Simulation summary

ordered CdTe<sub>0.5</sub>S<sub>0.5</sub> in P3m1 was studied in r2SCAN+rVV10, where its field gradient Vzz (Te) equals 11.3 ×10²¹ V/m², its field gradient's asymmetry (Te) equals 0.00, its field gradient Vzz (S) equals -2.01 ×10²¹ V/m², its field gradient's asymmetry (S) equals 0.00, its quadrupole coupling size (S) equals 3.37 MHz and its highest NQR line (S) equals 1.68 MHz.
Within r2SCAN+rVV10, Y<sub>4</sub>GeSe<sub>2</sub> in Cmcm is found to have a field gradient Vzz (Ge) of 9.61 ×10²¹ V/m², a field gradient's asymmetry (Ge) of 0.86, a quadrupole coupling size (Ge) of 45.5 MHz, a highest NQR line (Ge) of 7.11 MHz, a field gradient Vzz (Se) of -2.43 ×10²¹ V/m² and a field gradient's asymmetry (Se) of 0.21.
Within r2SCAN, PbSrGeO<sub>5</sub> in C2/c is found to have an energy above hull of 0.0 meV/atom, a cohesive energy of 4.79 eV/atom, a density of 6.46 g/cm³ and a formation energy with spin-orbit coupling of -1.920 eV/atom.
AlGa<sub>5</sub>Sb<sub>6</sub> in P31m was studied in PET-OMat-S+D3(BJ) (machine-learned potential), where its shear modulus (Hill average) equals 27.95 GPa, its Young's modulus (Hill average) equals 70.70 GPa, its elastic constant C11 equals 88.95 GPa, its elastic constant C12 equals 34.22 GPa, its elastic constant C13 equals 24.48 GPa and its elastic constant C33 equals 107.2 GPa.
Within r2SCAN, Ti<sub>4</sub>PTe<sub>5</sub> in C2/m is found to have a wavelength (dip in reflectance) of 530 nm and a reflectance (dip in reflectance) of 36 %.
Within r2SCAN, Lu<sub>2</sub>O<sub>3</sub> in R-3c is found to have a rms displacement at 298 K (Lu, c) of 0.066 Å, a rms displacement at 298 K (Lu, perpendicular to c) of 0.062 Å, a rms displacement at 298 K (O, c) of 0.080 Å and a rms displacement at 298 K (O, perpendicular to c) of 0.073 Å.
Bi3Mn4O12(NO3) in P312 was studied in r2SCAN+U+rVV10, where its sizes of spin moments (with spin-orbit coupling, Mn) equals 2.54 μB.
Within r2SCAN, Fe<sub>5</sub>Ti<sub>3</sub>B<sub>2</sub> in P4/mbm is found to have a nearest neighbours (Fe–B) of 2.07 Å, a nearest neighbours (Ti–B) of 2.47 Å and a nearest neighbours (Ti–Fe) of 2.47 Å.